Compound	Space group	Theory	Result
CuS2SeSrY	Cmcm, No. 63	GGA-PBEsol	conventional cell volume 534.8 Å³; number of atoms in the cell 24
barium fluoride (BaF2)	P63/mmc, No. 194	GGA-PBEsol	unit cell volume 98.17 Å³; number of atoms in the cell 6
SnSi3O8	C2/m	MACE-MPA-0 (machine-learned potential)	unit cell volume (24 atoms) 218.6 Å³; volume per atom 9.107 Å³
potassium sodium copper fluoride (KNaCu2F6)	P2/m, No. 10	r²SCAN	volume of the conventional unit cell (10 atoms) 127.7 Å³
K2PaPuSe4	P2/m	r²SCAN+rVV10	volume of the unit cell 238.4 Å³; number of formula units Z 1; volume per atom 29.80 Å³
intermetallic VFeBi	P63/mmc, No. 194	PET-OMat-S (machine-learned potential)	volume of the conventional unit cell (Z = 2) 98.93 Å³
Cd2S4TeZn3	R3m, No. 160	GGA-PBEsol	unit cell volume (hexagonal axes) 687.7 Å³; number of formula units Z 3
tantalum tungsten arsenide (TaWAs2)	P-6m2, No. 187	r²SCAN	unit-cell volume (4 atoms) 67.04 Å³
Ac2MnO2Se2	P-4m2, No. 115	r²SCAN	volume of the unit cell 160.4 Å³; number of atoms in the cell 7; volume per atom 22.92 Å³
MoSSe3Sn	P3m1, No. 156	LDA	volume of the conventional unit cell (Z = 1) 125.1 Å³
Au2O8SSe	P-4, No. 81	MACE-MPA-0 (machine-learned potential)	volume of the unit cell 186.8 Å³; number of formula units Z 1
Bi2O8SbTa	Cmmm, No. 65	GGA-PBE	cell volume V 351.7 Å³; number of atoms in the cell 24
intermetallic SrMgNiGa	R3m, No. 160	GGA-PBEsol	unit cell volume (hexagonal axes) 272.6 Å³; number of formula units Z 3
NiPtAl2	P4/mmm	LDA	conventional cell volume (Z = 1) 51.37 Å³; volume per atom 12.84 Å³
AgAlP2S6	Fdd2	r²SCAN	unit cell volume 1788 Å³; number of formula units Z 8; volume per atom 22.35 Å³
terbium indium zirconium sulfide (TbInZrS5)	C2/m, No. 12	r²SCAN+rVV10	unit cell volume 710.7 Å³; number of formula units Z 4; volume per atom 22.21 Å³
potassium gadolinium fluoride (K3GdF6)	P21/c, No. 14	HSE06+D3	volume of the unit cell (20 atoms) 369.8 Å³; volume per atom 18.49 Å³
Sr2BiSbO2Te3	Cm	HSE06	unit cell volume (18 atoms) 504.4 Å³; volume per atom 28.02 Å³
B2PSb	R3m, No. 160	PET-OMAD-S (machine-learned potential)	conventional cell volume (hexagonal axes, Z = 6) 349.9 Å³
ordered Sn0.75Ge0.25	P3m1, No. 156	vdW-DF	conventional cell volume (4 atoms) 143.5 Å³; volume per atom 35.86 Å³
intermetallic YbGa	Cmcm, No. 63	r²SCAN	unit cell volume (8 atoms) 192.2 Å³; volume per atom 24.02 Å³
intermetallic TaNiGa	F-43m, No. 216	B1WC	unit cell volume (Z = 4) 180.9 Å³
intermetallic HfPdAuAl	F-43m, No. 216	HSE06	unit cell volume 273.1 Å³; number of atoms in the cell 16
intermetallic Zr3Au	P4/mmm, No. 123	r²SCAN+SOC	cell volume V 86.03 Å³; number of formula units Z 1